DFT results

Q: What does MACE-MPA-0 (machine-learned potential) give for stannite copper manganese tin sulfide?
A: The cell volume V (Z = 2) is 329.5 Å³.

Q: What does DFT-r2SCAN give for Ba4Al5 (P63/mmc)?
A: The cell volume V (18 atoms) is 578.9 Å³.

Task: estimate the DFT-r2SCAN result for TaMnPt₂Sn₂ (P4̄m2, no. 115).
Answer: cell volume V 121.5 Å³ and number of atoms in the cell 6

Task: estimate the DFT-r2SCAN result for tetragonal SrZrO3 (I4/mcm).
Answer: cell volume V (Z = 4) 278.4 Å³

Task: estimate the DFT-r2SCAN result for Mg₇HfSn₇GeF₄₈ (R3, no. 146).
Answer: cell volume V (hexagonal axes) 2650 Å³ and number of atoms in the cell 192

Task: estimate the HSEsol result for NaAuBe2As2 (P-3m1).
Answer: cell volume V (6 atoms) 101.4 Å³ and volume per atom 16.90 Å³

Q: What does CHGNet 0.3.0 (machine-learned potential) give for cubic lead(II) zirconate (Pm3̄m, no. 221)?
A: The cell volume V is 74.67 Å³ and the number of atoms in the cell is 5.

Q: What does DFT-r2SCAN give for Ca₃Cu₂Zn₂As₄ (P3̄m1, no. 164)?
A: The cell volume V (11 atoms) is 222.9 Å³.

Task: estimate the DFT-PBEsol result for CaRuB (P4/nmm, no. 129).
Answer: cell volume V (6 atoms) 124.7 Å³ and volume per atom 20.79 Å³

Task: estimate the DFT-r2SCAN result for CsRbLi₄Bi₂ (Pmm2, no. 25).
Answer: cell volume V 261.3 Å³, number of atoms in the cell 8 and volume per atom 32.66 Å³

Task: estimate the DFT-PBE result for cubic strontium titanium trioxide.
Answer: cell volume V 61.08 Å³, number of formula units Z 1 and volume per atom 12.22 Å³

Task: estimate the r2SCAN+rVV10 result for hexagonal divanadium nitride.
Answer: cell volume V (Z = 3) 92.43 Å³ and volume per atom 10.27 Å³